Within r2SCAN+D3(BJ)-ATM, Zn₃BiI₃ (space group Pm) is found to have a unit cell volume (7 atoms) of 243.1 Å³ and a volume per atom of 34.73 Å³. Within mBEEF, IrCoSi (space group P4/nmm) is found to have a unit cell volume (Z = 2) of 71.01 Å³.